At the r2SCAN level, CaMg₃Ga₄ (P4/mmm, tetragonal) shows a real part ε1 of the complex permittivity for 633 nm light of -24 and an ε″(633 nm) of 9.6. According to r2SCAN, CaPtSi (Pnma, orthorhombic) has a real part ε1 of the complex permittivity for 633 nm light of -5.3 and an ε″(633 nm) of 9.5. At the r²SCAN+rVV10 level, ordered YTe₀.₅S₀.₅ (R3m, rhombohedral) shows a real part ε1 of the complex permittivity for 633 nm light of -1.1 and an ε″(633 nm) of 14. According to r2SCAN, LaY₃Al₈ (P3m1, trigonal) has a real part ε1 of the complex permittivity for 633 nm light of 2.3 and an ε″(633 nm) of 28. At the r2SCAN level, Ca₂Rh₄ZnGa₃ (P-4m2, tetragonal) shows a real part ε1 of the complex permittivity for 633 nm light of -7.5 and an ε″(633 nm) of 18. According to r2SCAN, Sr₂PdGa₃Ge₄ (P-4m2, tetragonal) has a real part ε1 of the complex permittivity for 633 nm light of -0.43 and an ε″(633 nm) of 21. According to r2SCAN, Hf₂MoRu₅B₂ (P4/mbm, tetragonal) has a real part ε1 of the complex permittivity for 633 nm light of 16 and an ε″(633 nm) of 36. According to r²SCAN+rVV10, BaGaN (Pmma, orthorhombic) has a real part ε1 of the complex permittivity for 633 nm light of 6.2 and an ε″(633 nm) of 4.5. According to r2SCAN, NiCu₂Zn (P4/mmm, tetragonal) has a real part ε1 of the complex permittivity for 633 nm light of -5.7 and an ε″(633 nm) of 28. At the r2SCAN level, Nb₃Ru₅ (Cmmm, orthorhombic) shows a real part ε1 of the complex permittivity for 633 nm light of 14 and an ε″(633 nm) of 36. According to r2SCAN, MgPdPt (Pnma, orthorhombic) has a real part ε1 of the complex permittivity for 633 nm light of -6.9 and an ε″(633 nm) of 21. At the r2SCAN level, La4Ni3Al16 (P4/mmm) shows a real part ε1 of the complex permittivity for 633 nm light of 4.8 and an ε″(633 nm) of 29. According to r2SCAN, Mg14InBi (P-6m2) has a real part ε1 of the complex permittivity for 633 nm light of -32 and an ε″(633 nm) of 18. At the r2SCAN level, V3B2 (P4/mbm) shows a real part ε1 of the complex permittivity for 633 nm light of 2.7 and an ε″(633 nm) of 24. According to r2SCAN, NiPd₃Ge₄ (Pm, monoclinic) has a real part ε1 of the complex permittivity for 633 nm light of 2.2 and an ε″(633 nm) of 23. According to r2SCAN, Sc₄SbN₂S (P-6m2, hexagonal) has a real part ε1 of the complex permittivity for 633 nm light of -1.4 and an ε″(633 nm) of 8.0. According to r2SCAN, NbAl (P4/mmm, tetragonal) has a real part ε1 of the complex permittivity for 633 nm light of -5.1 and an ε″(633 nm) of 18. At the r2SCAN level, Sc₃Rh₂Sn (P4/mmm, tetragonal) shows a real part ε1 of the complex permittivity for 633 nm light of -0.42 and an ε″(633 nm) of 18. According to r2SCAN, CuZn (C2/m) has a real part ε1 of the complex permittivity for 633 nm light of -14 and an ε″(633 nm) of 6.5. According to r2SCAN, LaPt4B (P6/mmm) has a real part ε1 of the complex permittivity for 633 nm light of -3.2 and an ε″(633 nm) of 24. At the r2SCAN level, ScAgBi₂ (P4/mmm, tetragonal) shows a real part ε1 of the complex permittivity for 633 nm light of -9.1 and an ε″(633 nm) of 20. At the r2SCAN level, Ba₃Ir₄Ge₁₆ (I4/mmm, tetragonal) shows a real part ε1 of the complex permittivity for 633 nm light of 3.5 and an ε″(633 nm) of 18. According to r2SCAN, Ir2AgZn9 (P4/mmm) has a real part ε1 of the complex permittivity for 633 nm light of -11 and an ε″(633 nm) of 15. According to r2SCAN, Ba₃Pd₂Sn₄ (C2/m, monoclinic) has a real part ε1 of the complex permittivity for 633 nm light of 0.68 and an ε″(633 nm) of 8.9. At the r2SCAN level, Ti₃VRh₁₂ (P4/mmm, tetragonal) shows a real part ε1 of the complex permittivity for 633 nm light of 0.89 and an ε″(633 nm) of 50. At the r2SCAN level, NaCl3 (Pm-3n) shows a real part ε1 of the complex permittivity for 633 nm light of -5.2 and an ε″(633 nm) of 1.5. At the r2SCAN level, HfAgZn₁₁ (C2/m, monoclinic) shows a real part ε1 of the complex permittivity for 633 nm light of 0.69 and an ε″(633 nm) of 27. According to r2SCAN, SrNi₂Si (Pmmn, orthorhombic) has a real part ε1 of the complex permittivity for 633 nm light of -1.8 and an ε″(633 nm) of 16. According to r²SCAN+rVV10, BaPtSb (I4₁md, tetragonal) has a real part ε1 of the complex permittivity for 633 nm light of -3.1 and an ε″(633 nm) of 8.3. According to r2SCAN, Ba₂Ag₃AuGa₄ (P-4m2, tetragonal) has a real part ε1 of the complex permittivity for 633 nm light of -13 and an ε″(633 nm) of 14. According to r2SCAN, Zr₃C₂ (P-3m1, trigonal) has a real part ε1 of the complex permittivity for 633 nm light of 1.3 and an ε″(633 nm) of 14. According to r2SCAN, Pt₃AgAu₂ (P-3m1, trigonal) has a real part ε1 of the complex permittivity for 633 nm light of -9.9 and an ε″(633 nm) of 18.